Simulation summary

formula; symmetry; method; remark; result
CaCd3F8; Pm-3m; PET-OMAD-S (machine-learned potential); -; unit cell volume (12 atoms) 157.4 Å³
BePo; P6_3mc; r2SCAN+rVV10; -; volume of the conventional unit cell (Z = 2) 99.88 Å³
C2H4F2O6Pb2S2; C2/c; r2SCAN+rVV10; -; "unit cell volume 855.4 Å³; number of atoms in the cell 72"
YCu3Co4O12; Im-3; r2SCAN; -; unit cell volume (Z = 2) 354.8 Å³
ScAuO3; Cmmm; r2SCAN; -; "cell volume V (Z = 4) 257.1 Å³; volume per atom 12.86 Å³"
Au8ZnAl2; P-1; PBEsol; -; volume of the unit cell (Z = 1) 183.9 Å³
Ca2TeF2; Fmmm; r2SCAN+D3(BJ); -; volume of the conventional unit cell (20 atoms) 383.0 Å³
BiInF8; Cmmm; HSE06+D3; -; unit cell volume (Z = 2) 283.6 Å³
Mn3Ni; Pm-3m; PBEsol; doubtful; "unit cell volume 41.01 Å³; number of atoms in the cell 4"
NiPd2Te2; Ibam; r2SCAN; -; volume of the conventional unit cell (Z = 4) 373.4 Å³
ZrTeH2; R-3m; rVV10; -; "unit cell volume (hexagonal axes) 367.0 Å³; number of formula units Z 6"
Rb3KU2Te6; C2/m; r2SCAN+rVV10; -; "volume of the conventional unit cell 954.7 Å³; number of atoms in the cell 24"